Simulation summary

Task: estimate the r2SCAN+rVV10 result for C7H9NO in #7.
Answer: conduction-band effective mass 4.30 m₀

Task: estimate the PBEsol+D3 result for CsCl-type OSr (pressurized to 5 GPa).
Answer: conduction-band effective mass 0.45 m₀
Measurements on OSr (Fm-3m) at ambient pressure find an electron mass of 0.77 m_e (polaron, Hall mobility).

Task: estimate the r²SCAN result for H6Mg2Os in #225.
Answer: conduction-band effective mass 0.74 m₀

Task: estimate the r2SCAN+D3(BJ) result for As4CaIn2Sr2 in #12.
Answer: conduction-band effective mass 0.32 m₀

Task: estimate the r²SCAN result for As2CaO8Zr in #119.
Answer: conduction-band effective mass 0.60 m₀

Task: estimate the GGA-PBEsol result for AlGaPSb in #24.
Answer: conduction-band effective mass 0.11 m₀

Q: What does r2SCAN+rVV10 give for C8H6Cd2I4N4 in #14?
A: The conduction-band effective mass is 9.30 m₀.

Task: estimate the r2SCAN+rVV10 result for TlTcHBr6 in P1.
Answer: conduction-band effective mass 7.40 m₀

Q: What does r2SCAN+rVV10 give for CsLaO3Pb in #11?
A: The conduction-band effective mass is 0.67 m₀.

Task: estimate the LDA result for BaS6Ta2 in #162.
Answer: conduction-band effective mass 0.41 m₀

Q: What does r²SCAN give for Ca2BiGaS5 in Cmc21 (at 6 GPa)?
A: The conduction-band effective mass is 0.31 m₀.

Task: estimate the TASK result for BeBr4Zn in #23.
Answer: conduction-band effective mass 0.90 m₀

Task: estimate the r2SCAN+rVV10 result for Cl2Cs2F4Se in #139.
Answer: conduction-band effective mass 0.71 m₀

Task: estimate the r²SCAN result for Ca2CrN4Zn in #31.
Answer: conduction-band effective mass 1.20 m₀

Q: What does GGA-PBEsol give for Ti4Fe2PdPtSb4 in I-4 (remark: doubtful)?
A: The conduction-band effective mass is 0.67 m₀.

Task: estimate the HSE result for 3R-CuO2Sc ((11-20) biaxial strain, ε_∥ = +4.5%, ε_⊥ = 0).
Answer: conduction-band effective mass 0.66 m₀